Computed values

| compound | space group | method | remark | result |
|---|---|---|---|---|
| wurtzite CdSe | P63mc | revPBE+D3(BJ) | - | conventional cell volume (4 atoms) 113.6 Å³; volume per atom 28.39 Å³ |
| yttrium molybdate (Y2Mo3O12) | R32, No. 155 | PBE | - | conventional cell volume (hexagonal axes) 1129 Å³; number of formula units Z 3 |
| Fe3Al3Se4O4 | R3m | PET-OMat-S (machine-learned potential) | - | conventional cell volume (hexagonal axes, 42 atoms) 650.2 Å³ |
| HfSiC2 | R3m, No. 160 | rev-vdW-DF2 | - | conventional cell volume (hexagonal axes, Z = 3) 157.9 Å³; volume per atom 13.16 Å³ |
| NiPt2Fe | C2/m, No. 12 | MACE-MPA-0 (machine-learned potential) | - | conventional cell volume 110.2 Å³; number of formula units Z 2; volume per atom 13.78 Å³ |
| Ni2FeMg5O8 | P4/mmm, No. 123 | MACE-MPA-0 (machine-learned potential) | not the ground state | conventional cell volume 157.4 Å³; number of atoms in the cell 16 |
| AgTlS | Pbca, No. 61 | r²SCAN | - | conventional cell volume (Z = 8) 582.0 Å³ |
| delafossite CuYO2 | R-3m, No. 166 | PET-OMAD-S (machine-learned potential) | - | conventional cell volume (hexagonal axes, 12 atoms) 180.6 Å³ |
| thorium tetrachloride (ThCl4) | I41/a, No. 88 | r2SCAN+rVV10 | - | conventional cell volume (20 atoms) 527.8 Å³ |
| Cd2AgCsP2 | C2/m, No. 12 | r2SCAN+rVV10 | - | conventional cell volume (24 atoms) 619.7 Å³ |
| GaInZnGeN4 | Pm, No. 6 | r²SCAN | - | conventional cell volume 99.31 Å³; number of atoms in the cell 8; volume per atom 12.41 Å³ |
| SnPt4U | F-43m, No. 216 | HSE06 | - | conventional cell volume (24 atoms) 436.6 Å³ |
| InAl3AsSb3 | P3m1 | r2SCAN+SOC | - | conventional cell volume 232.7 Å³; number of formula units Z 1; volume per atom 29.09 Å³ |
| Ni4W | I4/m, No. 87 | MEAM (force field) | - | conventional cell volume 116.6 Å³; number of formula units Z 2 |
| ZnHg2TeS2 | Cmc21, No. 36 | r2SCAN+rVV10 | - | conventional cell volume 625.9 Å³; number of formula units Z 4; volume per atom 26.08 Å³ |
| CdSrGe | P-6m2, No. 187 | PET-OMat-S (machine-learned potential) | - | conventional cell volume 85.05 Å³; number of formula units Z 1 |
| TaSiC2 | P-4m2, No. 115 | PBEsol | - | conventional cell volume (Z = 1) 48.88 Å³; volume per atom 12.22 Å³ |
| Pu3PaLi4S8 | R-3m, No. 166 | r²SCAN | - | conventional cell volume (hexagonal axes, 48 atoms) 1035 Å³ |
| Sn2CuBeAs4 | I-42m, No. 121 | r²SCAN | - | conventional cell volume 368.6 Å³; number of formula units Z 2 |
| Sn4SbAs2 | P1 | PBEsol | - | conventional cell volume 412.0 Å³; number of formula units Z 2 |
| Pd2B | P63/mmc, No. 194 | LDA | - | conventional cell volume 71.27 Å³; number of formula units Z 2 |
| zinc-blende Si0.5Ge0.5 | - | PBEsol | - | conventional cell volume (8 atoms) 169.7 Å³; volume per atom 21.22 Å³ |
| L10 FeNi | P4/mmm, No. 123 | PBE | - | conventional cell volume 22.57 Å³; number of atoms in the cell 2 |
| Ga4AlAs5 | I-4m2 | PBE | - | conventional cell volume 474.6 Å³; number of formula units Z 2 |
| InYBa2Se5 | Cmc21, No. 36 | HSEsol | - | conventional cell volume (Z = 4) 1048 Å³ |
| fcc lanthanum | Fm-3m, No. 225 | PBE | - | conventional cell volume 147.3 Å³; number of atoms in the cell 4 |
| W4V8Hf7PtO48 | P1, No. 1 | r²SCAN | - | conventional cell volume 1159 Å³; number of formula units Z 1 |
| ZnBr2 | I41/acd | PET-OMat (a learned potential that was trained on PBE), at its own relaxed structure and not DFT's | - | conventional cell volume (96 atoms) 3537 Å³ |
| copper(II) chromate (CuCrO4) | P-1, No. 2 | r2SCAN+U+rVV10 | - | conventional cell volume 169.6 Å³; number of atoms in the cell 12 |
| titanium disulfide (TiS2) | P-3m1, No. 164 | PBE+D3(BJ) | - | conventional cell volume 53.79 Å³; number of atoms in the cell 3 |
| CoFe2 | I4/mmm, No. 139 | PBEsol | not the ground state | conventional cell volume 62.65 Å³; number of formula units Z 2; volume per atom 10.44 Å³ |
| PbGeI4 | C2/m, No. 12 | PBE | - | conventional cell volume 471.1 Å³; number of atoms in the cell 12; volume per atom 39.26 Å³ |